First-principles data

When rhombohedral HoOF is calculated with HSE, the largest on-site spin moment is 3.956 μB.
We ran GGA-PBEsol on BaSrFe₂O₆ (space group P4/mmm) (parallel spins) and found that its largest on-site spin moment is 2.728 μB, its mean density of states in a window of roughly ±0.4 eV centred on E_F is 0.245 states/eV per atom and its spin polarization around the Fermi energy is -28.25 %.
When KCrF₆ (space group R-3) (spin spiral, turn angle 120°) is calculated with LDA, the largest on-site spin moment is 0.773 μB and the total energy with respect to the solution started from parallel spins is 38.12 meV per Cr atom.
When MgVO₂ (space group C2/m) (+1% axial strain in the [100] direction) is calculated with MGGAC, the largest on-site spin moment is 2.544 μB.
When the AgCo₂NiF₈(100) surface (space group Cmmm) (9.9-Å-thick slab) is calculated with r²SCAN (remark: not the ground state), the largest on-site spin moment is 2.910 μB.
We ran rSCAN on MgNi2O4 (space group I41/a) (spins ferromagnetic) and found that its largest on-site spin moment is 0.850 μB.
We ran B1WC on CoP2O6 (space group P-31m) (remark: not the ground state) and found that its largest on-site spin moment is 2.730 μB.
When SrCuF₄ (space group I4/mcm) is calculated with LDA, the largest on-site spin moment is 0.655 μB.
When CaFeOS (space group Cmc21) is calculated with GGA-PBEsol, the largest on-site spin moment is 2.989 μB.
We ran HSE12s on the Sr₃Co₂O₄Cl₂(101) surface (space group I4/mmm) (3.8-Å-thick slab) and found that its largest on-site spin moment is 2.610 μB.
We ran PBEsol+U on KH₂CoPO₅ (space group Pmn2₁) and found that its largest on-site spin moment is 2.728 μB.
We ran r²SCAN on Bi substituting for Sn in TlSnCl3 (space group R3c) (1 in 6) and found that its largest on-site spin moment is 0.335 μB.